DFT results

[DFT-r2SCAN] LaPt2In7 (I4/mmm): average Bader charge of La = 1.23 e, average Bader charge of Pt = -1.35 e, average Bader charge of In = 0.21 e
[DFT-r2SCAN] β-sodium aluminum hexafluoride (Immm): average Bader charge of Na = 0.92 e, average Bader charge of Al = 2.63 e, average Bader charge of F = -0.90 e
[r²SCAN+rVV10] Na3IBr6 (P2_1/c): average Bader charge of Na = 0.89 e, average Bader charge of I = 0.80 e, average Bader charge of Br = -0.58 e
[DFT-r2SCAN] VFeB (Pmma): average Bader charge of V = 1.20 e, average Bader charge of Fe = -0.17 e, average Bader charge of B = -1.03 e
[DFT-r2SCAN] La6Mg5Ag (Cmmm): average Bader charge of La = 0.74 e, average Bader charge of Mg = -0.58 e, average Bader charge of Ag = -1.52 e
[r²SCAN+rVV10] Rb2DyYSe4 (P2/m): average Bader charge of Rb = 0.79 e, average Bader charge of Dy = 1.90 e, average Bader charge of Y = 1.98 e, average Bader charge of Se = -1.36 e
[r²SCAN+rVV10] K4Sr2TiP4 (Cc): average Bader charge of K = 0.74 e, average Bader charge of Sr = 1.42 e, average Bader charge of Ti = 1.54 e, average Bader charge of P = -1.83 e
[DFT-r2SCAN] TiMoCo6 (Pmm2): average Bader charge of Ti = 1.39 e, average Bader charge of Mo = 0.52 e, average Bader charge of Co = -0.32 e
[DFT-r2SCAN] Cu3SiSe4 (I-42m): average Bader charge of Cu = 0.46 e, average Bader charge of Si = 2.02 e, average Bader charge of Se = -0.85 e
[r²SCAN+rVV10] C15H13Br2ClN2O3 (P-1): average Bader charge of C = 0.21 e, average Bader charge of H = 0.20 e, average Bader charge of O = -1.21 e, average Bader charge of N = -0.85 e, average Bader charge of Br = -0.07 e, average Bader charge of Cl = -0.25 e
[DFT-r2SCAN] CaRhAl4 (Pmma): average Bader charge of Ca = 1.33 e, average Bader charge of Rh = -4.60 e, average Bader charge of Al = 0.82 e
[DFT-r2SCAN] indium trifluoride (Pnma): average Bader charge of In = 2.25 e, average Bader charge of F = -0.75 e
[DFT-r2SCAN] Pd5AgP2 (Immm): average Bader charge of Pd = -0.04 e, average Bader charge of Ag = 0.08 e, average Bader charge of P = 0.07 e
[DFT-r2SCAN] Ca2CuAu3Al4 (P-4m2): average Bader charge of Ca = 1.43 e, average Bader charge of Cu = -0.96 e, average Bader charge of Au = -2.70 e, average Bader charge of Al = 1.54 e
[DFT-r2SCAN] Pd2Zn (Pnma): average Bader charge of Pd = -0.27 e, average Bader charge of Zn = 0.53 e
[DFT-r2SCAN] HfZrMnRh (P4mm): average Bader charge of Hf = 1.36 e, average Bader charge of Zr = 1.36 e, average Bader charge of Mn = -1.16 e, average Bader charge of Rh = -1.56 e
[DFT-r2SCAN] trieuropium tetrasulfide (I-43d): average Bader charge of Eu = 1.68 e, average Bader charge of S = -1.26 e
[DFT-r2SCAN] Pt2Sb (Cmc2_1): average Bader charge of Pt = -0.46 e, average Bader charge of Sb = 0.92 e
[DFT-r2SCAN] Zr2NiPtSn2 (Pm): average Bader charge of Zr = 1.66 e, average Bader charge of Ni = -1.13 e, average Bader charge of Pt = -1.90 e, average Bader charge of Sn = -0.14 e
[DFT-r2SCAN] NbMnNi4 (C2/m): average Bader charge of Nb = 1.18 e, average Bader charge of Mn = 0.55 e, average Bader charge of Ni = -0.43 e
[DFT-r2SCAN] Sr2AgGe3 (Fmmm): average Bader charge of Sr = 1.40 e, average Bader charge of Ag = -0.56 e, average Bader charge of Ge = -0.75 e
[DFT-r2SCAN] AuZnAl4 (P4/mmm): average Bader charge of Au = -3.84 e, average Bader charge of Zn = -2.51 e, average Bader charge of Al = 1.59 e
[DFT-r2SCAN] La2YAl2 (P4/mbm): average Bader charge of La = 1.10 e, average Bader charge of Y = 0.90 e, average Bader charge of Al = -1.55 e
[DFT-r2SCAN] ScPtZn4 (Pmma): average Bader charge of Sc = 1.57 e, average Bader charge of Pt = -1.36 e, average Bader charge of Zn = -0.05 e